Simulation summary

According to DFT (PBEsol), Ba3CaS4 [Cmmm] has a lowest optical phonon frequency at Γ (imaginary shown as negative) of 63.18 cm-1, a κl,avg (300 K) of 3.310 W m⁻¹ K⁻¹, a mean phonon thermal conductivity κph at 300 K, excluding phonon-isotope scattering of 3.322 W m⁻¹ K⁻¹, a direction-averaged optical dielectric constant of 5.105 and a static refractive index n(0) averaged over directions of 2.260.
At the r2SCAN meta-GGA level, orthorhombic Ag2ErHoSe4 [#35] shows an electron effective mass along [100] of 0.42 m_e, an electron m* (∥ c) of 0.47 m_e and an effective electron mass in the b direction of 0.48 m_e.
At the HSE06 hybrid DFT level, the (01-11) facet of trigonal Nb4Sr5O15 [#165] (outermost layer SrO2 (out of SrO3), subsurface O (out of SrO3) and O, from the bulk band edges) shows a surface electron affinity of 1.9 eV.
According to r2SCAN meta-GGA, DyNi2Ga [Pmma] has a bulk modulus B of 109 GPa.
At the HSE06 hybrid DFT level, Mg2Y2LuIn [P-3m1] (+1.5% biaxial strain in the (0001) plane) shows a computed band gap of 0.0 eV.
At the r2SCAN+rVV10 with HSE06 band edges level, an oxygen vacancy defect (VO) in tetragonal Bi2OS2 [#129] (in the growth environment that most promotes this defect) (remark: further charges may be stable) shows a formation energy at the VBM for charge state +2 of -1.29 eV, a formation energy at the VBM for charge state +1 of -0.02 eV and a formation energy at the VBM for charge state 0 of 1.26 eV.
According to r2SCAN+U+rVV10, triclinic CoN4H10S2O8 [#2] (remark: without LO-TO splitting) has a highest phonon wavenumber at q = 0 (without LO–TO splitting) of 3448 cm-1.
According to r2SCAN+rVV10 with HSE06 band edges, cubic SnTe(100) on cubic YN(100) has a valence band offset (film relative to the substrate) of 0.907 eV and a conduction band offset (film relative to the substrate) of 0.0974 eV.
At the PBEsol+DMFT at 600 K with a fixed double counting, paramagnetic level, orthorhombic Mn4Cr2GeSiC2 [#38] (double counting: fixed, bands: pbesol, kelvin: 600) shows a paramagnetic DMFT band gap of 0.0 eV, a max. long-lived local moment mz (DMFT, PM phase) of 1.91 μB and a largest single-axis instantaneous local moment from dynamical mean-field theory of 2.62 μB.
According to r2SCAN+U, monoclinic MoLaBa2O6 [#14] has an opposite-spin valence band edge below the VBM of 1.69 eV and an energy of the other spin channel's band edge above the conduction band minimum of 0.48 eV.
At the DFT (PBEsol) level, monoclinic HgCu2SiSeTe3 [#8] (-1.2% [100] uniaxial strain) shows a lowest optical phonon frequency at Γ (imaginary shown as negative) of 33.66 cm-1.
According to r2SCAN meta-GGA, monoclinic SnHgAg2SSe3 [#8] has a Voigt–Reuss–Hill shear modulus of 12.88 GPa, an E_Hill of 35.48 GPa, a ν (Hill average) of 0.377, a longitudinal wave speed cL in a polycrystal of 3.264 km s⁻¹, an aggregate shear-wave velocity VS of 1.450 km s⁻¹ and a Debye temperature ΘD from the average sound velocity of 161.9 K.